First-principles data

Nb8 Rh23 Zn1 (P4/mmm, no. 123) was studied in r²SCAN, where its G-modulus equals 146 GPa and its modulus of elasticity in tension equals 371 GPa. Within r²SCAN, Pt2NiIn (I4/mmm) is found to have an ε″ (interband, 0.5 eV) of 36, an ε″ (interband, 0.75 eV) of 30, an ε″ (interband, 1 eV) of 23, an ε″ (interband, 1.25 eV) of 23, an ε″ (interband, 1.5 eV) of 25 and an ε″ (interband, 2 eV) of 22. Ba4 Pt3 Zn1 (Pmm2, no. 25) was studied in r²SCAN, where its elastic stiffness constant C11 equals 59.8 GPa, its elastic stiffness constant C12 equals 28.0 GPa, its elastic stiffness constant C13 equals 28.1 GPa, its elastic stiffness constant C22 equals 57.1 GPa, its elastic stiffness constant C23 equals 25.6 GPa and its elastic stiffness constant C33 equals 44.9 GPa. A Li-for-Ca substitution in ordered Sr0.5Ca0.5O (I41/amd, no. 141) (in the growth limit that most favours this defect) was studied in r2SCAN with HSE06 band edges, where its energy of defect formation with the Fermi level at the gap centre equals -0.02 eV. Within r2SCAN+rVV10, Ce1 Cu1 Rb1 Se3 (Cmcm, no. 63) is found to have an E above hull of 0.0 meV atom⁻¹, a cohesive energy of 4.38 eV per atom and a ρ_calc of 5.29 g/cm³. Within r2SCAN+rVV10, BaSrZn3 (Cmcm) is found to have an ε″ (interband, 3 eV) of 3.6 and an ε″ (interband, 5 eV) of 3.2. The (100) surface of KNaMg2H2F4 (Immm) was studied in r2SCAN+rVV10, where its γ_surf equals 0.59 J/m2. Within r²SCAN, Mn1 O8 Pd2 Zn2 (C2/m, no. 12) (at 300 kelvin) is found to have a grain-interior phonon thermal conductivity parallel to a at 100 nm grain size of 3.4 W/mK, an intragrain lattice thermal conductivity along b for a grain size of 100 nm of 7.9 W/mK and a grain-interior phonon thermal conductivity parallel to c at 100 nm grain size of 7.2 W/mK. Within r2SCAN+rVV10, N1 S1 Sn2 Sr6 (Fm-3m, no. 225) is found to have a Sr 4d PDOS at EF (states/eV/Sr atom) of 0.38, a Sn 5s PDOS at EF (states/eV/Sn atom) of 0.006, a Sn 5p PDOS at EF (states/eV/Sn atom) of 1.71, a N 2p PDOS at EF (states/eV/N atom) of 0.041 and a S 3p PDOS at EF (states/eV/S atom) of 0.034. Within r²SCAN, Ac1 Na1 S2 (I41/amd, no. 141) is found to have a net magnetic moment μ of 0.00 μB/atom. bixbyite Sc2O3 was studied in LAK, where its formation energy per atom equals -3.86 eV per atom. When it is measured, the formation enthalpy is -1906 kJ/mol (C-type). Ta7Mo (C2/m) was studied in GGA-PBEsol, where its average DOS within approximately ±0.4 eV of the Fermi level equals 1.198 states/eV per atom. The Mg vacancy in Mg2 S4 Se1 Zn3 (I-4m2, no. 119) (in the growth limit that most favours this defect) was studied in r2SCAN with HSE06 band edges (remark: further charges may be stable), where its defect formation energy at the valence band maximum (q = +4) equals 1.48 eV, its defect formation energy at the valence band maximum (q = +3) equals 1.07 eV, its defect formation energy at the valence band maximum (q = +2) equals 1.04 eV, its defect formation energy at the valence band maximum (q = 0) equals 2.40 eV, its defect formation energy at the valence band maximum (q = -1) equals 3.17 eV and its defect formation energy at the valence band maximum (q = -2) equals 5.19 eV. Cs2MoBr4Cl2 (C2/m) was studied in r2SCAN+U+rVV10, where its E above hull equals 25 meV atom⁻¹ and its ρ_calc equals 4.32 g/cm³. Within HSE06 + SOC, hole carriers in Al1 B1 O4 Sr1 (Pccn, no. 56) (remark: The holes are so heavy that they may hop rather than move in bands, which the calculation assumes) is found to have a S at carrier concentration 1e+18 cm⁻³ and T = 300 K of 749 uV/K, a S at carrier concentration 1e+19 cm⁻³ and T = 300 K of 551 uV/K, a S at carrier concentration 1e+20 cm⁻³ and T = 300 K of 353 uV/K and a S at carrier concentration 1e+21 cm⁻³ and T = 300 K of 161 uV/K. Within r²SCAN, N1 Ni8 (Fm-3m, no. 225) is found to have a B0 of 220 GPa. SrZr3N4 (P63/mmc) was studied in r²SCAN, where its G-modulus equals 137 GPa, its modulus of elasticity in tension equals 336 GPa, its transverse contraction ratio equals 0.23, its ρ_calc equals 6.57 g/cm³, its bulk modulus B equals 204 GPa and its universal anisotropy index A^U equals 0.01. Within r²SCAN, wurtzite-stannite Cu2CdGeSe4 is found to have an E above hull of 6 meV atom⁻¹, a cohesive energy of 3.27 eV per atom and a ρ_calc of 5.64 g/cm³. Experimentally, Cu2CdGeSe4 (Pmn21) has a density of 5.638 g/cm³ (β, orthorhombic). Within r²SCAN, In3 Pt12 W1 (P4/mmm, no. 123) is found to have a W 5d PDOS at EF (states/eV/W atom) of 1.16, a Pt 5d PDOS at EF (states/eV/Pt atom) of 0.51, an In 5s PDOS at EF (states/eV/In atom) of 0.047 and an In 5p PDOS at EF (states/eV/In atom) of 0.091. Within r²SCAN, Nb3 S4 (P63/m, no. 176) is found to have a 1D u_rms(Nb) at 0 K of 0.036 Å and a 1D u_rms(S) at 0 K of 0.046 Å. Within GGA-PBEsol, SrLi6F8 (R-3) is found to have an elastic constant C33 of 85.83 GPa, an elastic constant C44 of 25.07 GPa, a ν_VRH of 0.307, a polycrystalline longitudinal elastic wave velocity vl of 5.575 km/s, an isotropic aggregate VS of 2.945 km/s and a Debye temperature ΘD from the average sound velocity of 446.9 K. PtSbTe (P213) was studied in r2SCAN+rVV10, where its ρ_calc equals 10.40 g/cm³, its cohesive energy equals 4.24 eV per atom and its density of states at the Fermi level equals 0.43 per eV per atom. Within HSE, holes trapped by the film itself in glassy O60Sr20Ti20 (mean across sites) (remark: this method failed its lab check; a learned potential made the glass) is found to have an effective U for charge state +1 of -0.65 eV. Within r2SCAN+rVV10, B2 C2 La1 (P4/mbm, no. 127) is found to have a formation energy per atom of -0.54 eV per atom. Within r2SCAN+U, Cl9 Rb1 W3 (P-3, no. 147) is found to have an E above hull of 142 meV atom⁻¹ and a ρ_calc of 4.67 g/cm³. Y2CoIr (Fm-3m) was studied in r²SCAN, where its net magnetic moment μ equals 0.00 μB/atom. HRhS2 (Pmn21) was studied in GW (G0W0 from r2SCAN), where its onset energy of strong light absorption (abs. coeff. 10/μm) equals 1.601 eV, its reflectance (589 nm) equals 45.52 %, its refractive index n (λ = 589 nm) equals 3.757, its extinction coefficient k at 589 nm equals 2.226, its refractive index n (λ = 193 nm) equals 1.711 and its extinction coefficient k at 193 nm equals 1.425. Within r2SCAN+rVV10, CuC4N2H4Cl2 (C2/m) is found to have an AFM ordering temperature (TN) of 9.2 K, a mean-field critical temperature of 23 K, an asymptotic Curie temperature of -23 K, a magnon band width of 12 meV and a fastest spin-wave speed of 7.3 km/s. Cu5 In1 Sc6 (Cmmm, no. 65) was studied in r²SCAN, where its formation energy per atom equals -0.30 eV per atom. FeS (P4/nmm) (-2% uniaxial strain along [100]) was studied in rVV10, where its frequency of the lowest Γ-point optical mode (negative values denote imaginary frequencies) equals 242.3 cm^-1. Fe1 Ir1 Ru1 Ti1 (F-43m, no. 216) was studied in r²SCAN (remark: metallic, and in good metals electrons carry most of the heat), where its bulk-to-shear modulus ratio equals 2.01, its compressional wave velocity equals 5.84 km/s, its shear wave velocity equals 3.19 km/s, its average sound velocity equals 3.56 km/s, its Debye temperature θD equals 440 K and its minimum phonon thermal conductivity equals 1.2 W/mK. Within r²SCAN, Cu1 O6 Y3 (P-1, no. 2) is found to have a G-modulus of 68.3 GPa, a modulus of elasticity in tension of 178 GPa, a transverse contraction ratio of 0.30, a ρ_calc of 5.50 g/cm³, a bulk modulus B of 147 GPa and a universal anisotropy index A^U of 0.91.